Calculated properties

- orthorhombic S2Si (space group Ibam, orthorhombic), Ti(Si): r2SCAN+rVV10 with HSE06 band edges acceptor ionization energy (−1/0) 2.93 eV, (−1/0) charge transition level below the CBM 0.91 eV
- In2Se3 (space group Cc, monoclinic), Fe(In), Wyck. 4a, frac. coords. 0.03 0.26 0.5: r2SCAN+rVV10 with HSE06 band edges acceptor ionization energy (−1/0) 1.08 eV, (−1/0) charge transition level below the CBM 0.40 eV
- alpha-quartz GeO2 (space group P3_121, trigonal), Y(Ge)–Hf(Ge): HSE06 hybrid DFT (remark: Hf_Ge–Y_Ge(0) is lower with its parts further apart; the host may rearrange around Hf_Ge–Y_Ge(+1); a lower state of Hf_Ge–Y_Ge(+1) may be missing) (0/+1) charge transition level above the VBM 1.30 eV, donor ionization energy (0/+1) 4.17 eV
- monoclinic O2Zr, v(Zr)–Hf(Zr): HSE06 hybrid DFT (remark: the host may rearrange around Hf_Zr–v_Zr(-1); Hf_Zr–v_Zr can rearrange into a lower defect) (−4/−1) charge transition level above the VBM 2.00 eV, (−4/−1) charge transition level below the CBM 3.21 eV
- As3Ga4Sb (space group P-43m, cubic), C(As): r2SCAN+rVV10 with HSE06 band edges acceptor ionization energy (−1/0) 0.03 eV, (−1/0) charge transition level below the CBM 0.80 eV
- Bi3InSe8Sn2 (space group C2/m, monoclinic), N(Se), Wyckoff 4i, at 0.34 0 0.32 in direct coordinates: DD-RSH-CAM acceptor ionization energy (−1/0) 0.00 eV, (−1/0) charge transition level below the CBM 0.60 eV
- Cd4TeSe3 (space group P-43m), F on Te's site: r2SCAN+rVV10 with HSE06 band edges (remark: further charges may be stable) (0/+1) charge transition level above the VBM 1.39 eV, donor ionization energy (0/+1) 0.01 eV
- 2H-AlN, Y(Al)–Y(Al): HSE06 hybrid DFT (0/+1) charge transition level above the VBM 0.18 eV, donor ionization energy (0/+1) 5.42 eV, acceptor ionization energy (−1/0) 5.47 eV, (−1/0) charge transition level below the CBM 0.13 eV
- monoclinic HfO2 (space group P2_1/c, monoclinic), Sr(Hf)–In(Hf): PBE0 (remark: the host may rearrange around In_Hf–Sr_Hf(-1)) (−3/−1) charge transition level above the VBM 2.07 eV
- tetragonal FOY, Mg(Y): HSE06 hybrid DFT (remark: further charges may be stable) acceptor ionization energy (−1/0) 0.84 eV, (−1/0) charge transition level below the CBM 5.80 eV
- RbZn2(HPO4)(PO4) (space group P-1), F on O's site, site 2i at 0.43 0.7 0.55: r2SCAN with HSE06 band edges (−1/+1) charge transition level above the VBM 3.53 eV, (−1/+1) charge transition level below the CBM 2.43 eV
- Ag2BaO2 (space group I4_1/amd, tetragonal), Ag(Ba): HSE06 hybrid DFT (remark: further charges may be stable) (−3/−1) charge transition level above the VBM 2.88 eV, (−3/−1) charge transition level below the CBM 0.18 eV
- glassy InGaZnO₄, rhenium substituting for indium (ReIn), mean across sites: r2SCAN meta-GGA (remark: the same calculation in HSE06 failed its lab check; a learned potential made the glass; only 1 of 6 sites gave a value) acceptor ionization energy (−1/0) 2.02 eV, (−1/+1) charge transition level above the VBM 2.20 eV
- cubic O3Y2 (space group Ia-3, cubic), v(Y)–Ca(Y): r2SCAN meta-GGA (remark: the host may rearrange around Ca_Y–v_Y(-1)) (−3/−1) charge transition level above the VBM 1.36 eV
- MgGaF5 (space group C2221), Li on Mg's site: r2SCAN with HSE06 band edges (remark: further charges may be stable) acceptor ionization energy (−1/0) 3.14 eV, (−1/0) charge transition level below the CBM 5.20 eV
- Al2As3K3 (space group P2_1/m, monoclinic), v(As), crystallographic site 2e, x/a = 0.67, y/b = 0.25, z/c = 0.26: DD-RSH-CAM (remark: further charges may be stable) (+2/+3) charge transition level above the VBM 0.04 eV, (+2/+3) charge transition level below the CBM 2.43 eV, (+1/+2) charge transition level above the VBM 0.28 eV, (+1/+2) charge transition level below the CBM 2.20 eV, (−1/+1) charge transition level above the VBM 1.90 eV, (−1/+1) charge transition level below the CBM 0.58 eV
- melt-quenched amorphous Zr18.18Al18.18O63.64, Cl(O), arithmetic mean over sites: r2SCAN meta-GGA (remark: the same calculation in HSE06 failed its lab check; a learned potential made the glass) (0/+1) charge transition level above the VBM 3.54 eV, acceptor ionization energy (−1/0) 3.62 eV, (−1/+1) charge transition level above the VBM 3.58 eV
- AsBaFZn (space group P4/nmm, tetragonal), v(Zn): HSE06 hybrid DFT (remark: further charges may be stable) (−2/0) charge transition level above the VBM 0.16 eV, (−2/0) charge transition level below the CBM 0.85 eV
- BaBi4Mg5 (space group P-3m1, trigonal), Li(Mg), Wyckoff position 1b at (0, 0, 0.5): r2SCAN+rVV10 with HSE06 band edges acceptor ionization energy (−1/0) 0.01 eV, (−1/0) charge transition level below the CBM 0.58 eV
- C22H8F8 (space group P-1, triclinic), v(F), Wyckoff 2i, at 0.49 0.99 0.35 in direct coordinates: HSE06 hybrid DFT acceptor ionization energy (−1/0) 1.71 eV, (−1/0) charge transition level below the CBM 1.72 eV
- wurtz-stannite AgCd2GaS4, Ag(Cd): r2SCAN with HSE06 band edges acceptor ionization energy (−1/0) 0.75 eV, (−1/0) charge transition level below the CBM 1.48 eV
- Hf3O8Ti (space group I-42m, tetragonal), Al(Ti): HSE06 hybrid DFT (+1/+3) charge transition level above the VBM 0.99 eV, (+1/+3) charge transition level below the CBM 4.17 eV, (−1/+1) charge transition level above the VBM 1.09 eV, (−1/+1) charge transition level below the CBM 4.07 eV
- half-Heusler AlGeLi, Pr(Li): r2SCAN with HSE06 band edges (remark: further charges may be stable; 4f levels left out) (+1/+2) charge transition level above the VBM 0.03 eV, (+1/+2) charge transition level below the CBM 0.39 eV, (0/+1) charge transition level above the VBM 0.31 eV, donor ionization energy (0/+1) 0.10 eV
- Al4GeO8 (space group C2/m), interstitial Ge: r2SCAN with HSE06 band edges (remark: further charges may be stable) (+2/+4) charge transition level above the VBM 1.53 eV, (+2/+4) charge transition level below the CBM 4.42 eV, (0/+2) charge transition level above the VBM 3.94 eV, (0/+2) charge transition level below the CBM 2.00 eV